At the r2SCAN level, Nb3Al2N [No. 213] shows a bulk modulus of 208 GPa.

At the SevenNet-0 (machine-learned potential) level, TlRhCrO6 [P312] (remark: without LO-TO splitting) shows a top optical phonon of 542 cm⁻¹.

At the r2SCAN level, HfFe2Al5 [No. 139] shows a nearest neighbours (Fe–Al) of 2.55 Å and a nearest neighbours (Hf–Al) of 2.77 Å.

At the r2SCAN+U level, bismuth chromite (BiCrO3) [No. 167] shows a nearest neighbours (Cr–O) of 1.98 Å and a nearest neighbours (Bi–O) of 2.33 Å.

At the HSE06 level, an In vacancy in Cs2RbInP2 [No. 72] shows a transition level above valence band (+3/+2) of 0.19 eV, a transition level below conduction band (+3/+2) of 1.37 eV, a transition level above valence band (+2/+1) of 0.57 eV and a transition level below conduction band (+2/+1) of 0.99 eV.

According to OFR2, a La-on-Sr substitution in SrTi4O8 [No. 166] (1-in-4 replacement) (remark: doubtful: it includes the strain energy of another functional's geometry) has a substitution energy of -0.50 eV.

At the r2SCAN with spin–orbit coupling level, HfTiAu4 [No. 123] shows an orbital moments (spins along a, Hf) of -0.005 μB.

At the r2SCAN+rVV10 level, Bi2CuPaS6 [R3] shows an electron mass (in the ab plane) of 16 m_e and an electron mass (along c) of 7.6 m_e.

According to HSE06, a Li-on-Sn substitution in tin(II) oxysulfate (Sn2O(SO4)) [No. 114] (atomic position 8e: 0.02, 0.29, 0.76) has a transition level above valence band (+1/-1) of 1.21 eV and a transition level below conduction band (+1/-1) of 3.38 eV.

According to r2SCAN+rVV10, Rb3NbPoSe3 [R3m] has a nearest neighbours (Nb–Se) of 2.40 Å, a nearest neighbours (Nb–Po) of 2.77 Å and a nearest neighbours (Rb–Se) of 3.47 Å.

According to HSE06, CsCl-type RhIn (+1.6% equibiaxial strain in (110), other strain components zero) has a lowest optical phonon at the zone centre (negative if imaginary) of 152.0 cm⁻¹.

According to WC, FeAl4 [No. 87] has a density of states within about 0.2 eV of the Fermi level of 0.520 states/eV per atom.